Computed values

HSE06 with spin–orbit coupling gives electrons in Mg4CdSe5 (P3m1) a Seebeck coefficient at 300 K and a carrier concentration of 1e+18 cm⁻³ of -311 μV/K, a Seebeck coefficient at 300 K and a carrier concentration of 1e+19 cm⁻³ of -126 μV/K and a Seebeck coefficient at 300 K and a carrier concentration of 1e+20 cm⁻³ of -17 μV/K.
r2SCAN+rVV10 gives LaNaRbBr$_{5}$ (C2/c) an electron effective mass along c of 38 m₀.
r²SCAN predicts that PdNaPS$_{4}$ (I4/mcm) has an ab-plane hole mass of 1.9 m₀ and a hole effective mass along the c axis of 1.2 m₀.
r²SCAN predicts that ScCrAl5 (P4/mmm) has a reflectance at a wavelength of 450 nm of 52 %, a reflectance at a wavelength of 550 nm of 60 %, a reflectance at a wavelength of 633 nm of 67 % and a reflectance at a wavelength of 650 nm of 66 %.
MACE-MPA-0 (machine-learned potential) gives MoW$_{4}$TaN$_{6}$ (P$\bar{6}$m2) a formation energy of -0.4 eV atom⁻¹.
r²SCAN gives InPd$_{3}$Ca$_{2}$Ge$_{4}$ (P$\bar{4}$m2) an avg. Bader vol. (Ca) of 14.2 Å³, an avg. Bader vol. (Pd) of 22.2 Å³, an avg. Bader vol. (In) of 20.2 Å³ and an avg. Bader vol. (Ge) of 20.4 Å³.
r²SCAN predicts that Be4H7Br (Pmn21) has a hole effective mass along the b axis of 1.6 m₀, a hole mass along the a-axis of 7.9 m₀ and a hole effective mass along the c axis of 16 m₀.
r²SCAN gives SnCdCu$_{2}$SeS$_{3}$ (Cm) a formation energy of -0.5 eV atom⁻¹.
r2SCAN+rVV10 predicts that PrBr3 (P63/m) (at 600 K) has a lattice thermal conductivity along the a axis within a single 100 nm grain of 0.69 W/m-K, a b-axis κ$_{ph}$ within one 100 nm crystallite of 0.69 W/m-K and an intragranular κ$_{lat}$ along the c axis (grain size 100 nm) of 1.4 W/m-K.
vdW-DF-cx gives TiTe$_{5}$ (Cmcm) a mass density of 6.19 g/cc, a formation energy with respect to competing phases of 8 meV atom⁻¹ and a density of states at the Fermi level of 0.23 per eV per atom.
HSE06 with spin–orbit coupling predicts that rocksalt BiY has an undoped electrical conductivity over relaxation time at 300 K of 140 ×10¹⁸ per Ω m s, an undoped electrical conductivity over relaxation time at 600 K of 140 ×10¹⁸ per Ω m s and an undoped electrical conductivity over relaxation time at 900 K of 140 ×10¹⁸ per Ω m s.
r2SCAN+rVV10 predicts that InSiSe$_{3}$ (C2/m) has an elastic tensor component C$_{46}$ of 2.8 GPa.
G0W0 from r2SCAN (with r2SCAN's spin-orbit coupling added) gives langasite-type NbAl$_{3}$Ca$_{3}$Si$_{2}$O$_{14}$ a computed spin-orbit-corrected G0W0 minimum direct gap of 6.77 eV and a lowest direct bandgap relative to the fundamental bandgap (one-shot GW with spin-orbit interaction) of 0.00 eV.
r²SCAN gives Na4GeO4 (P-1) (at 300 K) a lattice heat conductivity of 3.4 W/m-K, an isotopically pure lattice thermal conductivity of 3.4 W/m-K, a κ$_{ph}$ with boundary scattering for 100 nm grains of 2.7 W/m-K, a phononic thermal diffusivity of 1.3 mm²/s, a volumetric heat capacity at constant volume of 2.52 MJ/(m³ K) and a heat-capacity-weighted anharmonic linewidth-to-frequency ratio in percent of 3.0.
r2SCAN+rVV10 shifted to the HSE06 gap gives C$_{14}$H$_{13}$NOS (P2$_{1}$) a refractive index extrapolated to infinite wavelength of 1.82, an electronic contribution to the dielectric constant of 3.32, a n at 589 nm of 1.88, a birefringence Δn at long wavelengths of 0.137, an optical birefringence at 589 nm of 0.166 and an Abbe number of 17.
r2SCAN with HSE06 band edges gives the point defect Cr$_{Cu}$ in Cu$_{3}$PSe$_{3}$S (Cm) (site 4b at 0.02 0.26 0.53, in the growth that favours it most) a defect formation energy at the valence band maximum (q = +2) of 1.71 eV, a defect formation energy at the valence band maximum (q = +1) of 1.33 eV, a defect formation energy at the valence band maximum (q = 0) of 1.99 eV, a defect formation energy at the valence band maximum (q = -1) of 3.43 eV and a defect formation energy at the valence band maximum (q = -2) of 5.09 eV.
HSE06 with spin–orbit coupling predicts that Hg$_{x}$Mg$_{1-x}$S (x = 0.1875)/AlAs$_{1-x}$P$_{x}$ (x = 0.75), pseudomorphic on Ge(110) (remark: this method failed a lab check: barrier for electrons) has an electron barrier from Hg$_{0.1875}$Mg$_{0.8125}$S into AlAs$_{0.25}$P$_{0.75}$ of 0.112 eV.
r²SCAN predicts that IrBa$_{3}$O$_{5}$ (C2/c) has a computed E$_{gap}$ of 0.4 eV.
r²SCAN predicts that RhAuSr$_{2}$O$_{6}$ (C2/m) has a net magnetization of 0.0 μB per atom.
r2SCAN+rVV10 predicts that amorphous In17Te75Se8 (remark: a learned potential made the glass) has an average Born effective charge of In of 2.92 e, an average Born effective charge of Se of -2.08 e and an average Born effective charge of Te of -0.41 e.
r²SCAN predicts that ZnMg$_{2}$As$_{2}$ (P3m1) has a frequency of the strongest IR mode of 151 cm-1, an IR intensity of the most intense mode of 764 km/mol, a sum of IR intensities of 2380 km/mol and a highest polar longitudinal optical phonon frequency of 317 cm-1.
r2SCAN+U predicts that Al$_{2}$FeCa$_{2}$Si$_{4}$BO$_{16}$ (P$\bar{1}$) has a m* of holes at 14° from the a-axis of 24 m₀.
r²SCAN predicts that Al$_{3}$Zr$_{3}$Sc$_{2}$ (Pm) has an atomic volume of 20 A^3/atom.
r²SCAN gives CaSr$_{5}$Ba$_{6}$ (Immm) an elastic tensor component C$_{11}$ of 20.0 GPa, an elastic tensor component C$_{12}$ of 8.4 GPa, an elastic tensor component C$_{13}$ of 2.5 GPa, an elastic tensor component C$_{22}$ of 14.7 GPa, an elastic tensor component C$_{23}$ of 8.4 GPa and an elastic tensor component C$_{33}$ of 20.3 GPa.